Calculated properties

r2SCAN+rVV10 run on Sr2GaSnN (No. 11) finished: DOS at the Fermi level (SOC included) = 0.06 per eV per atom
r2SCAN meta-GGA run on Ca10V6O25 (P-6) finished: ΔHf = -3.09 eV/atom
r2SCAN+SOC run on La2Zn6Ge3 (P-62m), (10-10) surface, 13.2 Å film finished: near-Fermi-level density of states (DOS, window half-width ≈ 0.2 eV) = 0.342 states/eV per atom
r2SCAN+rVV10 run on RbTmZnTe3 (No. 63) finished: effective mass of electrons = 0.47 m0
r2SCAN+rVV10 run on AgInTeSe (No. 24) finished: vibrational free energy at 50 K = 18 meV per atom, vibrational free energy at 100 K = 10 meV per atom, vibrational free energy at 200 K = -21 meV per atom, vibrational free energy at 298 K = -64 meV per atom, vibrational free energy at 600 K = -238 meV per atom, vibrational free energy at 1000 K = -530 meV per atom
r2SCAN meta-GGA run on BaSn3Ge (Cm) finished: zz component of the Ba electric-field-gradient tensor in its principal axis system = -2.88 ×10²¹ V/m², Ba quadrupolar asymmetry parameter ηQ = 0.40, absolute value of eQV_zz/h at the barium nucleus = 16.4 MHz, highest zero-field quadrupole resonance frequency of the Ba nuclei = 8.44 MHz, zz component of the Ge electric-field-gradient tensor in its principal axis system = -4.89 ×10²¹ V/m², Ge quadrupolar asymmetry parameter ηQ = 0.98
r2SCAN+rVV10 run on Tl3Sm2ErSe6 (No. 12) finished: effective mass of holes along c* = 0.17 m0, hole effective mass along a = 0.42 m0, b-axis hole effective mass = 0.42 m0
r2SCAN+rVV10 run on IrH2Cl6 (No. 15) finished: formation energy relative to the convex hull = 21 meV per atom, cohesive energy of the solid = 2.86 eV/atom, D_calc = 3.51 g cm⁻³, formation energy per atom including spin-orbit coupling = -0.637 eV/atom, cohesive energy per atom with spin-orbit coupling (SOC) = 2.77 eV/atom
r2SCAN+rVV10 with HSE06 band edges run on HgCdTe2 (No. 31), hydrogen interstitial defect, in the growth regime where the defect forms most readily finished: defect formation energy at the valence band maximum (q = +1) = 1.05 eV, defect formation energy at the valence band maximum (q = 0) = 1.77 eV, defect formation energy at the valence band maximum (q = -1) = 2.74 eV
r2SCAN with HSE06 band edges run on Cu3Ga3SiSe8 (P-4), Sn on Ga's site, site 2g at 0 0.5 0.74 finished: charge-state transition level (+/0) referenced to the VBM = 1.33 eV, donor ionization energy (+/0) = 0.65 eV, acceptor ionization energy (0/-) = 1.63 eV, charge-state transition level (0/-) under the CBM = 0.35 eV
r2SCAN meta-GGA run on Ti3GaC (No. 47) finished: absorption cross section per unit volume of a small sphere in water from 400 to 700 nm = 13 μm²/μm³, absorption cross section per unit volume of a small sphere in water from 700 to 1350 nm = 5.1 μm²/μm³
r2SCAN with spin–orbit coupling run on CrCu3Au12 (No. 123) finished: magnetocrystalline anisotropy constant = 0.20 MJ/m³, magneto-crystalline anisotropy energy E_MCA = 0.32 meV per magnetic atom, spin magnetization = 0.19 T
r2SCAN meta-GGA run on Si (100) with a SrSi overlayer, with Sn segregated at the interface finished: interface energy = 0.42 J/m2
r2SCAN meta-GGA run on Hf2Pd9Zn (P4/mmm) finished: ΔHf = -0.72 eV/atom
r2SCAN meta-GGA run on CaMgAu2Al2 (P-3m1) finished: ΔHf = -0.62 eV/atom
r2SCAN+rVV10 run on hexagonal V2AlC (0001) on hexagonal ZnO (11-20) finished: minimum atom–atom distance between film and substrate = 1.98 Å, dipole potential step across the interface = 0.24 eV
r2SCAN meta-GGA run on K3(HF)2(HSO4)(SO4) (No. 5) finished: strongest IR peak position = 2351 cm-1, intensity of the strongest IR band = 2453 km/mol, combined IR intensity of all vibrational modes = 17644 km/mol, ωLO,max = 2913 cm-1
PET-OMat-S (machine-learned potential) run on Ge3SeTe2 (No. 71) finished: ΔHf = -0.11 eV/atom
r2SCAN+rVV10 run on tetragonal Nb21S8 (100) on tetragonal WSi2 (101) finished: work of separation W_sep = 3.28 J/m2, minimum atom–atom distance between film and substrate = 2.48 Å, ΔΦ (Nb21S8 relative to WSi2) = -1.25 eV
r2SCAN+rVV10 run on Nd(NO3)(SO4)·3H2O (No. 11) finished: cell volume per atom = 9.9 A^3/atom
r2SCAN with the coupling to phonons run on BaZn (Pm-3m) finished: r2SCAN Sommerfeld coefficient = 5.28 mJ/(mol K²)
r2SCAN+rVV10 run on BaAc3Co3NiC8 (No. 76) finished: D_calc = 8.15 g cm⁻³, ΔE vs. competing phases = 45 meV per atom, cohesive energy of the solid = 6.12 eV/atom
r2SCAN+rVV10 run on β-Ta2N (11-2-1) on hexagonal Cr2AlC (0001) finished: work of separation W_sep = 4.89 J/m2, minimum atom–atom distance between film and substrate = 2.16 Å, ΔΦ (Ta2N relative to Cr2AlC) = -0.36 eV
r2SCAN meta-GGA run on Sr3Ta2O8 (No. 15) finished: ε(0) = 10.6